Computed values

Task: estimate the r2SCAN+U result for Bi2 Fe1 O6 Y1 (R3).
Answer: AFM ordering temperature (TN) 8.3 K, mean-field transition temperature TMF 13 K, Curie–Weiss temperature -23 K, total magnon bandwidth W_mag 1.9 meV, fastest spin-wave speed 1.4 km s⁻¹ and minimum spin-wave velocity 0.64 km s⁻¹

Task: estimate the DFT-r2SCAN result for Ag2 Au8 Zn3 (Cmmm).
Answer: Fermi-level density of states 0.26 per eV per atom

Task: estimate the DFT-r2SCAN result for Fe1 Ga12 Y4 (Im-3m).
Answer: C_abs/V of a small sphere in water (400–700 nm) 12 μm²/μm³ and C_abs/V of a small sphere in water (700–1350 nm) 3.7 μm²/μm³

Task: estimate the DFT-r2SCAN result for orthorhombic lanthanum yttriate.
Answer: calculated minimum direct band gap 5.006 eV

Q: What does DFT-r2SCAN give for the (10-10) surface of Sc3NiAl3Ge2 (P-62m) (ending in Sc over Ge)?
A: The isotropic part of the surface stress tensor (positive for tension) is 1.5 N/m.

Q: What does DFT-PBEsol give for Ge3 Pb1 Ti8 (Imm2)?
A: The density of states N(E) averaged over approximately EF ± 0.4 eV is 0.848 states/eV per atom and the mixing energy relative to Ti2Ge and Ti2Pb in the P63/mmc structure is 22.34 meV atom⁻¹.

Task: estimate the DFT-r2SCAN result for Fe2CoB2 (Immm).
Answer: ε′(633 nm) -2.3 and ε″(633 nm) 21

Task: estimate the DFT-r2SCAN result for Mn2 Ni3 Rh3 (Pmmm).
Answer: principal component of the electric field gradient at the manganese site -0.84 ×10²¹ V/m², EFG asymmetry parameter η at the Mn site 0.52, magnitude of the Mn quadrupole coupling constant 6.67 MHz and highest nuclear quadrupole resonance frequency of manganese 1.91 MHz